formula; symmetry; functional; result
ScNb3O6 (scandium niobium oxide); P6_322; r2SCAN; "G 118 GPa; Young's modulus of elasticity 289 GPa"
intermetallic Au2InAl2; P6_3/mmc; r2SCAN; "G 28.0 GPa; Young's modulus of elasticity 76.9 GPa; ν 0.37; calculated density 9.46 g cm⁻³; bulk modulus 102 GPa; universal anisotropy factor AU 2.0"
BaAg5In; I-4m2; r2SCAN; "G 19.9 GPa; Young's modulus of elasticity 54.2 GPa; ν 0.36; calculated density 8.56 g cm⁻³; bulk modulus 64.6 GPa; universal anisotropy factor AU 0.51"
Ba3BiBO3; P63/mmc; r2SCAN+rVV10; "G 28 GPa; Young's modulus of elasticity 71 GPa"